## KPuIrO6 [C2/m]
r²SCAN results
volume of the conventional unit cell (36 atoms): 581.4 Å³

## Ba2CrTaO6 [No. 225]
r2SCAN+U results
volume of the conventional unit cell (Z = 4): 523.6 Å³

## MgHgTeSe [No. 25]
r²SCAN results
volume of the unit cell: 124.4 Å³
number of formula units Z: 1

## C54 TiSi2
GGA-PBE results
unit cell volume (24 atoms): 341.1 Å³